First-principles data

RbBiCr4O14 (P21/c, no. 14), interstitial chromium, host decomposition products as atomic reservoirs by r2SCAN with HSE06 band edges (remark: further charges may be stable) -> defect formation energy ΔHD,q (q = +6, EF = EV) -4.20 eV, defect formation energy ΔHD,q (q = +5, EF = EV) -4.73 eV, defect formation energy ΔHD,q (q = +4, EF = EV) -3.72 eV, defect formation energy ΔHD,q (q = +3, EF = EV) -2.21 eV, defect formation energy ΔHD,q (q = +2, EF = EV) -0.76 eV, defect formation energy ΔHD,q (q = +1, EF = EV) 1.13 eV
M'-LuTaO4 (P2/c, no. 13), interstitial tantalum, growth conditions giving the lowest defect formation energy by r2SCAN with HSE06 band edges -> defect formation energy ΔHD,q (q = +5, EF = EV) -12.78 eV, defect formation energy ΔHD,q (q = +4, EF = EV) -9.77 eV, defect formation energy ΔHD,q (q = +3, EF = EV) -6.65 eV, defect formation energy ΔHD,q (q = +2, EF = EV) -3.08 eV, defect formation energy ΔHD,q (q = 0, EF = EV) 4.99 eV
Hf2RhIrAs2 (Pm, no. 6), tin atom occupying an arsenic lattice site, Wyckoff position 1b at (0.62, 0.5, 0.38), most favourable chemical potential limit for the defect by r2SCAN with HSE06 band edges -> defect formation energy ΔHD,q (q = 0, EF = EV) 0.44 eV, defect formation energy ΔHD,q (q = -1, EF = EV) 0.45 eV
ZnBeTe2 (Pmn21), Li on Be's site, in the growth that favours it most by r2SCAN+rVV10 with HSE06 band edges -> defect formation energy ΔHD,q (q = 0, EF = EV) 1.00 eV, defect formation energy ΔHD,q (q = -1, EF = EV) 1.06 eV
C12H10Cl2CsN2O4 (P-1, no. 2), missing carbon atom, 2i, frac. coords. 0.27 0.86 0.2, atomic μ fixed by the host's decomposition phases by r2SCAN+rVV10 with HSE06 band edges -> defect formation energy ΔHD,q (q = 0, EF = EV) 1.19 eV
BaGeTeO6 (P-6c2, no. 188), erbium atom occupying a barium lattice site, growth conditions giving the lowest defect formation energy by r2SCAN with HSE06 band edges -> defect formation energy ΔHD,q (q = +1, EF = EV) -0.90 eV, defect formation energy ΔHD,q (q = -1, EF = EV) 7.22 eV
Ti2Ir2BiAs (Pm, no. 6), missing bismuth atom, 1a site (0.49, 0, 0.01), most favorable growth conditions for the defect by r2SCAN with HSE06 band edges -> defect formation energy ΔHD,q (q = +3, EF = EV) 3.90 eV, defect formation energy ΔHD,q (q = +2, EF = EV) 3.97 eV, defect formation energy ΔHD,q (q = +1, EF = EV) 3.39 eV, defect formation energy ΔHD,q (q = 0, EF = EV) 3.82 eV, defect formation energy ΔHD,q (q = -1, EF = EV) 4.43 eV, defect formation energy ΔHD,q (q = -2, EF = EV) 5.21 eV
half-Heusler TaCoSn, carbon atom occupying a tin lattice site, growth conditions giving the lowest defect formation energy by r2SCAN with HSE06 band edges (remark: further charges may be stable) -> defect formation energy ΔHD,q (q = 0, EF = EV) 5.17 eV, defect formation energy ΔHD,q (q = -1, EF = EV) 6.75 eV, defect formation energy ΔHD,q (q = -2, EF = EV) 8.25 eV
chalcopyrite BeGeN2, missing germanium atom, host decomposition products as atomic reservoirs by r2SCAN with HSE06 band edges -> defect formation energy ΔHD,q (q = 0, EF = EV) 7.39 eV, defect formation energy ΔHD,q (q = -3, EF = EV) 15.12 eV, defect formation energy ΔHD,q (q = -4, EF = EV) 18.97 eV
Ruddlesden–Popper Sr3Ti2O7, vanadium atom occupying a titanium lattice site, growth conditions giving the lowest defect formation energy by r2SCAN with HSE06 band edges -> defect formation energy ΔHD,q (q = -1, EF = EV) 2.96 eV
ilmenite-type ZnTiO3 (R-3), Zn on Ti's site, in the growth that favours it most by r2SCAN with HSE06 band edges -> defect formation energy ΔHD,q (q = -2, EF = EV) 5.88 eV
Sr4SeS3 (C2/m), F on S's site, site 4i at 0.25 0 0.75, in the growth that favours it most by r2SCAN+rVV10 with HSE06 band edges -> defect formation energy ΔHD,q (q = +1, EF = EV) -1.97 eV, defect formation energy ΔHD,q (q = 0, EF = EV) 1.17 eV, defect formation energy ΔHD,q (q = -1, EF = EV) 4.80 eV
Au3NbTe4 (P-43m, no. 215), nitrogen atom occupying a tellurium lattice site, growth conditions giving the lowest defect formation energy by r2SCAN+rVV10 with HSE06 band edges -> defect formation energy ΔHD,q (q = 0, EF = EV) 3.71 eV, defect formation energy ΔHD,q (q = -1, EF = EV) 3.77 eV
La2Zn2O5 (Pnma, no. 62), chlorine atom occupying an oxygen lattice site, Wyckoff 8d, x = 0.04, y = 0.64, z = 0.92, optimal growth conditions for forming this defect by r2SCAN with HSE06 band edges -> defect formation energy ΔHD,q (q = +1, EF = EV) -0.18 eV, defect formation energy ΔHD,q (q = -1, EF = EV) 4.91 eV
BaSiN2 (Cmce, no. 64), lanthanum atom occupying a barium lattice site, growth conditions giving the lowest defect formation energy by r2SCAN with HSE06 band edges (remark: further charges may be stable) -> defect formation energy ΔHD,q (q = +1, EF = EV) -1.77 eV
K3ErSi3O8(OH)2 (Pnma), K vacancy, site 8d at 0.14 0.02 0.41, in the growth that favours it most by r2SCAN with HSE06 band edges (remark: further charges may be stable) -> defect formation energy ΔHD,q (q = 0, EF = EV) 1.55 eV, defect formation energy ΔHD,q (q = -1, EF = EV) 3.27 eV